K3InF4 (R3m) by r2SCAN -> unit cell volume (hexagonal axes, 24 atoms) 472.7 Å³
O3-NaCrO2 (R-3m) by r2SCAN (remark: not the ground state) -> volume of the unit cell (hexagonal axes, 12 atoms) 122.3 Å³
Hf2GaN (P6_3/mmc) by r2SCAN -> unit cell volume (8 atoms) 123.0 Å³
BiMnGaO5 (Pbam) by r²SCAN+U -> volume of the unit cell 368.6 Å³, number of formula units Z 4
Ba4ZrTiSn2O12 (I4/mmm) by rigid-ion Morse (force field) -> volume of the conventional unit cell 555.3 Å³, number of formula units Z 2
TiPdNi2Ge2 (P4mm) by HISS (remark: doubtful) -> unit cell volume (6 atoms) 82.82 Å³, volume per atom 13.80 Å³
SrRuN3 (Cmcm) by PBEsol -> cell volume V 287.8 Å³, number of formula units Z 4
dolomite (CaMgC2O6) by PBEsol -> volume of the unit cell (hexagonal axes) 318.7 Å³, number of atoms in the cell 30
Janus SnSSe (P3m1) by PET-MAD-S 1.6+D3(BJ) (machine-learned potential) -> conventional cell volume 73.16 Å³, number of formula units Z 1
BaIr6In12 (R-3m) by r2SCAN -> cell volume V (hexagonal axes, Z = 3) 1252 Å³
LiBiMg7Sn3O16 (P1) by r2SCAN -> unit cell volume (28 atoms) 326.2 Å³, volume per atom 11.65 Å³
K2TiF6 (P-3m1) by r²SCAN+rVV10 -> unit-cell volume (Z = 1) 125.5 Å³, volume per atom 13.95 Å³